Computed values

ordered Sr0.75Ca0.25O [Pm-3m], hole transport
functional: HSE06 with spin–orbit coupling
Seebeck coefficient at 300 K (doping 1e+18 per cm³): 670 μV/K
Seebeck coefficient at 300 K (doping 1e+19 per cm³): 473 μV/K
Seebeck coefficient at 300 K (doping 1e+20 per cm³): 286 μV/K
Seebeck coefficient at 300 K (doping 1e+21 per cm³): 146 μV/K

CuZr2Sb3 [P-4m2]
functional: the Boltzmann equation for a metal (on r2SCAN's electron-phonon coupling, with PBEsol's spin-orbit correction)
mean free path of electrons at 300 K in r2SCAN, with any correction for spin-orbit coupling: 5.7 nm
phonon-limited resistivity at 300 K: 42.29 μΩ cm
resistivity at 300 K of a square wire 8 nm wide in r2SCAN, with any correction for spin-orbit coupling: 53.4 μΩ cm
Drude lifetime of the electrons at 300 K in r2SCAN, with any correction for spin-orbit coupling: 9.4 fs
ratio of the highest to the lowest resistivity by direction in r2SCAN, with any correction for spin-orbit coupling: 4.81
phonon-limited resistivity at 300 K along the best direction in r2SCAN, with any correction for spin-orbit coupling: 31.12 μΩ cm

MnFeSiO4 [Pnma], at 300 K
functional: r2SCAN+U
median speed (heat carriers along the best direction): 2.4 km/s
median lifetime (heat carriers along the best direction): 2.7 ps

Ga3Ta [I4/mmm]
functional: r2SCAN+rVV10
bulk modulus: 148 GPa